Simulation summary

Crystal & Symmetry & Functional & Remark & Result \\
\hline
SrIr2Ge2 & I4/mmm & DFT-r2SCAN & metallic, and in good metals electrons carry most of the heat & κ_el at 300 K from the Wiedemann–Franz relation 41 W m-1 K-1; bulk modulus divided by modulus of rigidity 1.44; longitudinal wave speed c_L 4.32 km s⁻¹; transverse elastic wave velocity v_t 2.59 km s⁻¹; Debye-averaged speed of sound 2.87 km s⁻¹; θ_Debye 320 K; minimum phonon thermal conductivity 0.74 W m-1 K-1 \\
EuGe₃ & No. 194 & DFT-r2SCAN & metallic, and in good metals electrons carry most of the heat & κ_e at 300 K (Wiedemann–Franz, PBEsol) 20 W m-1 K-1; bulk modulus divided by modulus of rigidity 2.02; longitudinal wave speed c_L 3.42 km s⁻¹; transverse elastic wave velocity v_t 1.87 km s⁻¹; Debye-averaged speed of sound 2.08 km s⁻¹; θ_Debye 222 K; minimum phonon thermal conductivity 0.51 W m-1 K-1 \\